Simulation summary

Formula  Space group  System  Functional  Work function [eV]
IrZr4  I4/m, no. 87  (110) slab  r2SCAN+rVV10  3.7